{"compound": "Rb₃LuGe₂O₇", "space_group": "#194", "method": "r2SCANh", "unit cell volume (Z = 2) [Å³]": 445.1, "volume per atom [Å³]": 17.12}
{"compound": "NiCu₅", "space_group": "#164", "method": "DFT (PBEsol)", "unit cell volume [Å³]": 66.69, "number of formula units Z": 1}